Calculations on Rb2ScAlGe2 (rubidium scandium aluminum germanide) in P-4m2, no. 115 with DFT-r2SCAN yield a density of 3.68 g/cm³, an energy above competing phases of -3 meV/atom and a cohesive energy of 3.24 eV/atom.
With DFT-PBE, we obtain for the Ni-Cu-Zn compound NiCu2Zn in P4/mmm, no. 123 a density of 8.68 g/cm³, an energy above competing phases of 2 meV/atom, a cohesive energy of 3.35 eV/atom and a states at Fermi level of 0.27 per eV per atom.
With DFT-r2SCAN, we obtain for Ba2LaNbO6 in I4/m a density of 6.18 g/cm³ and a cohesive energy of 6.44 eV/atom.
With SevenNet-0 (machine-learned potential), we obtain for the Ti-Ru-Al compound TiRu2Al in P4/mmm, no. 123 an energy of formation of -0.82 eV/atom.
Calculations on CdCS3 in R-3c with mBJ yield a hole mass (harmonic mean over directions) of 1.118 m_e.
Calculations on Eu2O5C in Cmcm, no. 63 with DFT-r2SCAN yield a net moment of 1.50 μB/atom.
With r2SCANh, we obtain for SnBa2TeO6 in R-3, no. 148 an energy of formation of -2.13 eV/atom.
Calculations on Bi4NiCoO8 in P4/n with DFT-r2SCAN yield a net moment of 0.00 μB/atom.
Calculations on Cs12Cu11O12 in C2 with DFT-r2SCAN yield an energy of formation of -1.06 eV/atom.
Calculations on CuAlTe2 in I-42d with r2SCAN, of the electrons alone, at long wavelengths yield a refractive index of 2.930 and a birefringence of 0.005. In the lab, it shows a refractive index of 3.3 (chalcopyrite).
Calculations on a sheet of PdNb2S6 (palladium niobium sulfide) in C2/m, no. 12 (1 layer) with PBE+D3(BJ) yield a cleavage energy of 0.52 J/m2.
With PBEsol, from the optical spectrum, we obtain for the Ca-Cd compound CaCd3 in Pm-3m, no. 221 (wavelength: 532, thickness: 10) a plasma energy of the free electrons of 7.47 eV.
With DFT-PBEsol, we obtain for HfSiC2 in P3m1, no. 156 (at 6 GPa) a lowest optical phonon at the zone centre (negative if imaginary) of 159.6 cm⁻¹, a mean lattice thermal conductivity at 300 K of 36.97 W/(m K), a lattice thermal conductivity across the c axis at 300 K of 45.36 W/(m K) and a mean lattice thermal conductivity at 300 K with a single isotope of each element of 37.91 W/(m K).
Calculations on TlCs2BF6 in Fm-3m, no. 225 with DFT-r2SCAN yield a density of 5.90 g/cm³, an energy above competing phases of 336 meV/atom and a cohesive energy of 4.06 eV/atom.
With PBE+U, we obtain for cobalt(III) oxide (Co2O3) in C2/m, no. 12 a net moment of 0.49 μB/atom.
With DFT-r2SCAN, we obtain for the Zr-Co-Ga compound ZrCoGa in P-62m, no. 189 a bulk modulus of 144 GPa.
With r2SCAN+rVV10, we obtain for NaNbN2 in Pnma a theoretical least direct gap of 0.96 eV.
Calculations on LiLaMn5Ge4 (lithium lanthanum manganese germanide) in Cmmm, no. 65 with DFT-r2SCAN yield a theoretical band gap of 0.00 eV.
Calculations on FeTe in Cmme with r2SCAN+rVV10 yield a density of 6.06 g/cm³, an energy above competing phases of -25 meV/atom and a cohesive energy of 3.82 eV/atom. In experiments on FeTe (P4/nmm), the cohesive energy is 650 kJ/mol (heats of formation). In experiments on FeTe (tetragonal, P4/nmm), the density is 6.8 g/cm³ (298 K).
With MS2, we obtain for an Ag_Mg center (site 1 of 2) in Mg2CdSnO4 (magnesium cadmium tin oxide) in Pm, no. 6 (1 in 8) (remark: doubtful: it includes the strain energy of another functional's geometry) a substitution energy of 4.66 eV.
With r2SCAN+U+rVV10, we obtain for Na3Cr4F12 in R-3 a theoretical least direct gap of 1.25 eV.
Calculations on Ta3HfC4 (tantalum hafnium carbide) in P4/mmm, no. 123 with LDA+SOC yield a theoretical band gap of 0.00 eV.
With DFT-HSE06, we obtain for BC2N in R3m, no. 160 a theoretical band gap of 5.01 eV. As measured, BC2N (phase not stated) has a band gap of 2.0 eV.
Calculations on RbBr in Fm-3m (on the lattice of RbI) with DFT (LDA) yield a shear modulus (Hill average) of 5.68 GPa, a Young's modulus (Hill average) of 12.92 GPa, an elastic constant C11 of 14.49 GPa, an elastic constant C12 of 1.68 GPa and an elastic constant C44 of 5.24 GPa. Experiment gives unstrained RbBr (NaCl structure, Fm-3m) a Young's modulus of 16.71 GPa (polycrystal, 298 K, Voigt-Reuss-Hill average of single-crystal constants, from single-crystal elastic constants). Experiment gives unstrained RbBr (rock salt, Fm-3m) a shear modulus of 6.46 GPa (single crystal, 300 K, Hill average of measured single-crystal constants, ultrasonic pulse).
Calculations on Ag2CuAl in P3m1 with DFT-PBE yield a volume of 15.9 Å³/atom.
Calculations on a sheet of bulk Janus 3R-MoSSe (4 layers) with DFT (LDA) yield a cleavage energy of 0.34 J/m2.
With DFT-r2SCAN, we obtain for Mn2Ni3P3 in I4/mmm a largest atomic moment of 3.42 μB, a magnetisation of 0.00 T, a size of the spin polarisation at Fermi level of 12 % and a lead of parallel spins over the best other order of -172 meV per magnetic atom.
With DFT (LDA), we obtain for the Nb-Mo compound NbMo2 in I4/mmm, no. 139 a theoretical band gap of 0.00 eV.
Calculations on CdZn2O3 (cadmium zinc oxide) in I4/mmm, no. 139 with SevenNet-l3i5 (machine-learned potential) yield an energy of formation of -1.13 eV/atom.
With DFT-PBE, we obtain for MgH2P2O5 in Ama2, no. 40 a density of 1.03 g/cm³ and a cohesive energy of 4.68 eV/atom.
Calculations on diamond cubic silicon (at 4.5 GPa) with DFT (LDA) yield a mean electronic relative permittivity of 13.21, a long-wavelength refractive index (mean over directions) of 3.634 and a birefringence (extraordinary less ordinary index) of 0.000. As measured, Si (Fd-3m) at ambient pressure has a refractive index of 3.5 (mid-infrared). As measured, Si (diamond, Fd-3m) at ambient pressure has an electronic permittivity of 11.9 (298 K).
With PW91, we obtain for diamond-cubic Ge in Fd-3m (-1.5% biaxial strain in the (001) plane) a density of states within about 0.2 eV of the Fermi level of 0.023 states/eV per atom, an energy relative to the unstrained cell of 4.112 meV/atom and a mean in-plane stress, positive in tension of -1.850 GPa.